DFT results

Within DFT-LDA, Ti2Fe7 (space group Fmmm) (remark: another spin order may be lower) is found to have a magnetic moment of 9.45 μB/formula unit. CsDyBeTe3 (space group Cmcm) was studied in r2SCAN+rVV10 (remark: 4f moments left out), where its magnetic moment equals 0.00 μB/formula unit. Nb2SiP3 (space group P-4m2) was studied in r2SCAN meta-GGA, where its magnetic moment equals 0.00 μB/formula unit. Within r2SCAN+U, Ca2TiSiO6 (space group Fm-3m) is found to have a magnetic moment of 0.00 μB/formula unit. Within vdW-DF2, UNI (space group P4/nmm) is found to have a magnetic moment of 2.00 μB/formula unit. Na15CuSi16O16N16 (space group P1) was studied in r2SCAN meta-GGA, where its magnetic moment equals 0.00 μB/formula unit. Within DFT (PBE), antiperovskite Fe3GaN is found to have a magnetic moment of 5.26 μB/formula unit. Within r2SCAN meta-GGA, Ta4Au4C3 (space group R-3m) is found to have a magnetic moment of 0.00 μB/formula unit. Within r2SCAN+rVV10, NaYS2 (space group R-3m) is found to have a magnetic moment of 0.00 μB/formula unit. Within r2SCAN+rVV10, Rb2ThO3 (space group C2/m) is found to have a magnetic moment of 0.00 μB/formula unit. Within DFT (PBEsol), CsK2CuSi4 (space group Ama2) is found to have a magnetic moment of 0.00 μB/formula unit. Within r2SCAN meta-GGA, LiNbPd2 (space group Fm-3m) is found to have a magnetic moment of 0.00 μB/formula unit.